First-principles data

With r2SCAN+rVV10, we obtain for Sc substituting for Mo in CaMoO4 in C2/c (1 in 4) a cell spin magnetic moment of 3 μ_B and a maximum spin magnetic moment on a single atom of 0.756 μ_B.
Calculations on TaPdTe2 in No. 14 with r2SCAN+rVV10 yield an orbital-resolved DOS at E_F for Pd 4d (eV⁻¹ per Pd atom) of 0.16, an orbital-resolved DOS at E_F for Ta 5d (eV⁻¹ per Ta atom) of 0.79, an orbital-resolved DOS at E_F for Te 5s (eV⁻¹ per Te atom) of 0.006 and an orbital-resolved DOS at E_F for Te 5p (eV⁻¹ per Te atom) of 0.15.
With DFT-r2SCAN, we obtain for Y3Ru3Al in No. 63 an Al-site V_zz of 4.23 ×10²¹ V/m², an Al-site field-gradient asymmetry parameter of 0.59, an Al quadrupolar coupling constant C_Q (absolute value) of 15.0 MHz and an Al NQR frequency ν_NQR (highest line) of 4.25 MHz.
Calculations on a free-standing 2D crystal of NiC4N2H8O4 in No. 12 (1 layer) with DFT-r2SCAN yield a surface IP of 5.37 eV.
Calculations on WN in No. 62 with DFT-r2SCAN yield a free-carrier plasma energy without interband screening of 6.09 eV, a smallest principal value of unscreened ħω_p of 4.10 eV, an energy of the lowest plasmon mode of 16.15 eV, a plasmonic quality factor −ε_1/ε_2 at 633 nm of 0.00, an absorptance averaged over the solar spectrum in the opaque limit of 41 % and a fraction of daylight transmitted by a 10-nm-thick film of 21 %.
With DFT-r2SCAN, we obtain for Pd4AlSn in No. 62 a Sn 5p PDOS per atom integrated over occupied states of 2.6 and an occupied Sn 5p band center relative to the Fermi level of -3.77 eV.
Calculations on a P-on-S substitution in ZrS2 in No. 166 (site 6c at 0 0 0.38, in the growth that favours it most) with r2SCAN+rVV10 with HSE06 band edges yield a formation energy at the VBM for charge state +1 of 1.66 eV, a formation energy at the VBM for charge state 0 of 2.03 eV and a formation energy at the VBM for charge state -1 of 2.64 eV.
Calculations on SrGeO3 in No. 221 with DFT-r2SCAN yield a shear elastic modulus of 136 GPa and a Young's modulus E of 331 GPa.
Calculations on alpha-KNO3 in Pnma with r2SCAN0 yield a calculated energy gap of 6.26 eV.
Calculations on the LaPd4In2(101) surface in No. 139 (outermost layer 2 Pd, subsurface In) with DFT-r2SCAN yield an E_vac − E_F of 4.40 eV.
With DFT-HSE06, we obtain for a Sn-on-Sb substitution in cubic AlSb (remark: further charges may be stable) a full width at half maximum of the emission band at 300 K for electron capture at charge 0 of 0.26 eV.
Calculations on chalcopyrite CdSiP2 with DFT-r2SCAN yield a (s11 + s12) at T = 0 K of 9.67 1/TPa, an elastic compliance S13 at 0 K of -5.86 1/TPa and an elastic compliance S33 at 0 K of 16.4 1/TPa.
Calculations on Ba3FeSbO7 in No. 107 (at 600 K) with r2SCAN+U yield a frequency at 50% cumulative lattice thermal conductivity of 59 cm-1 and a frequency at 90% cumulative lattice thermal conductivity of 284 cm-1.
With DFT-HSE06, we obtain for Cs2CdBr in No. 63 a volume per atom of 54.8 A^3/atom.
Calculations on D024 ZrPd3 in No. 194 with DFT-r2SCAN yield a 400–700 nm absorption cross section per volume of a sphere in water in the small-particle limit of 7.0 μm²/μm³ and a 700–1350 nm absorption cross section per volume of a sphere in water in the small-particle limit of 1.9 μm²/μm³.
Calculations on LaYO2Se in No. 11 (at 300 K) with DFT-r2SCAN yield a force from third-order IFCs as % of that from second-order IFCs at classical thermal displacements of 14, a % of heat-carrying phonon scattering from 4ph processes of 8 and an off-diagonal contribution to lattice thermal conductivity in percent of 3.